Calculated properties

1. monoclinic Bi2 Ca2 Rh1 [C2/m, No. 12]: r²SCAN+rVV10 C46 1.0 GPa
2. C6H11NO2 [P-1]: r²SCAN+rVV10 C44 11.5 GPa, C55 4.8 GPa, C66 6.2 GPa, C14 -4.6 GPa, C15 -3.3 GPa, C16 -2.9 GPa
3. orthorhombic C2H4O2 [Pna21, No. 33]: r²SCAN+rVV10 C11 23.7 GPa, C12 8.3 GPa, C13 10.1 GPa, C22 16.1 GPa, C23 9.7 GPa, C33 16.2 GPa
4. tetragonal Hg1 Li1 O4 P1 [P-421m, No. 113]: r2SCAN C11 146 GPa, C12 111 GPa, C13 64.1 GPa, C33 83.3 GPa, C44 27.2 GPa, C66 63.7 GPa
5. Ni2FeTaO6 [R3]: r²SCAN+U C11 325 GPa, C12 149 GPa, C13 139 GPa, C33 296 GPa, C44 79.2 GPa, C14 5.7 GPa
6. grumiplucite (Bi2HgS4): r²SCAN+rVV10 C11 47.8 GPa, C12 26.4 GPa, C13 24.5 GPa, C22 77.4 GPa, C23 15.9 GPa, C33 73.8 GPa
7. orthorhombic Hf2 O1 [Pnnm, No. 58]: r2SCAN C11 352 GPa, C12 105 GPa, C13 99.5 GPa, C22 331 GPa, C23 102 GPa, C33 348 GPa
8. monoclinic C12H14CdCl2N2 [P21/c, No. 14]: r²SCAN+rVV10 C44 7.6 GPa, C55 7.1 GPa, C66 4.6 GPa, C15 0.5 GPa, C25 2.7 GPa, C35 3.8 GPa
9. monoclinic Cl9 K2 Ta3 [C2/m, No. 12]: r²SCAN+rVV10 C11 32.9 GPa, C12 24.9 GPa, C13 10.1 GPa, C22 29.1 GPa, C23 5.8 GPa, C33 39.3 GPa
10. orthorhombic Mg3 Sr2 [Fdd2, No. 43]: r2SCAN C11 36.8 GPa, C12 18.3 GPa, C13 11.9 GPa, C22 30.2 GPa, C23 18.6 GPa, C33 36.7 GPa
11. tetragonal Al1 In1 Mn1 Te4 [I-4, No. 82]: r²SCAN+rVV10 C11 41.9 GPa, C12 19.2 GPa, C13 26.3 GPa, C33 44.7 GPa, C44 22.7 GPa, C66 18.0 GPa
12. triclinic SrC4O4·3H2O [P-1, No. 2]: r²SCAN+rVV10 C45 0.9 GPa, C46 2.0 GPa, C56 2.5 GPa
13. Cu3FeS8 [R-3]: r2SCAN C15 -3.3 GPa
14. cubic Al16 Rh7 Sc6 [Fm-3m, No. 225]: r2SCAN C11 211 GPa, C12 102 GPa, C44 94.6 GPa
15. Ca3YRhO6 [R-3c]: r2SCAN C11 177 GPa, C12 92.6 GPa, C13 83.0 GPa, C33 289 GPa, C44 71.8 GPa, C14 17.1 GPa
16. orthorhombic ordered AgSn0.5Si0.5S2 [Pmn21, No. 31]: r2SCAN C11 120 GPa, C12 31.4 GPa, C13 33.7 GPa, C22 61.2 GPa, C23 22.8 GPa, C33 73.3 GPa